We ran DFT-r2SCAN on LaPRu₂Si in I4mm and found that its DOS at EF is 0.46 per eV per atom.
We ran r²SCAN with HSE06 band edges on Ge incorporated on the Ta sublattice in anosovite-type N₅Ta₃ (site 8f at 0 0.13 0.56, in equilibrium with the phases into which the crystal would decompose) and found that its formation energy (EF = Eg/2) is 3.37 eV.
When AsCa₂PPbSn in Pm (2 + 2 superlattice) is calculated with DFT-r2SCAN, the bulk modulus B is 46 GPa.
We ran r²SCAN+rVV10 on La2Hf2O5Te2 in I4/mmm (at 300 K) and found that its phonon frequency below which 50% of the heat is carried for a grain size of 100 nm is 73 cm-1 and its phonon frequency below which 90% of the heat is carried for a grain size of 100 nm is 292 cm-1.
When CdF₆Ir in R3̄ is calculated with DFT-r2SCAN, the bulk modulus B is 29 GPa.
We ran DFT-HSE06 on Cu₃F₇Ru in Cm and found that its magnetic moment is 0.2 μ_B/atom.
We ran DFT-r2SCAN on CoIr₂La₆Rh in R3 and found that its reflectance at 450 nm is 49 %, its reflectance at 550 nm is 48 %, its reflectance at 633 nm is 49 % and its reflectance at 650 nm is 50 %.
When GeSi₉ in P4̄ is calculated with DFT-HSE06, the calculated electronic band gap is 1.1 eV.
When Ga4TaNb3O16 in C2 (-3.6% uniaxial strain along [001], other dimensions held) is calculated with evGW0@r²SCAN, the calculated electronic band gap is 5.3 eV.
We ran r²SCAN with spin–orbit coupling on Mn6Zn2CN in P4/mmm and found that its orbital moment of N for c-axis magnetisation is -0.003 μ_B and its m_orb(N) for M ∥ a is 0.001 μ_B.
We ran Slack's formula on r²SCAN+U's elastic constants on Ni₃O₇Zn in R3̄ and found that its κL (Slack, 300 K) is 1.7 W/mK.
When the 193Ir Mössbauer spectrum of B₄Fe₂Ir₂RhY₂ in Fmmm is calculated with DFT-r2SCAN, the δIS (Ir, rel. to Ir metal) is 0.12 mm/s.
We ran DFT-PBEsol on CrLaS₃ in R3̄ and found that its reciprocal of the direction-averaged inverse hole effective mass is 0.188 mₑ and its largest atomic spin magnetic moment is 2.633 μ_B.
We ran r²SCAN+U on CoMgO₆Si₂ in C2/c and found that its energy above the hull (EAH) is 25 meV/atom and its density ρ is 3.58 g/cc.
When Sn incorporated on the Te sublattice in α-O₂Te in P4₁2₁2 is calculated with r²SCAN with HSE06 band edges (remark: further charges may be stable), the (0/−) level relative to the valence band maximum is 2.31 eV, the (0/−) level's depth below the conduction band minimum is 1.85 eV, the (−/2−) level relative to the valence band maximum is 2.37 eV and the (−/2−) level's depth below the conduction band minimum is 1.78 eV.
We ran r²SCAN+rVV10 on AgAl₂Br₈Cs in P3̄ and found that its electric field gradient Vzz at Cs is 0.83 ×10²¹ V/m², its ηQ(Cs) is 0.00, its absolute value of the nuclear quadrupole coupling constant of cesium is 0.069 MHz, its maximum cesium nuclear quadrupole resonance (NQR) frequency is 0.015 MHz, its electric field gradient Vzz at Ag is -0.63 ×10²¹ V/m² and its ηQ(Ag) is 0.00.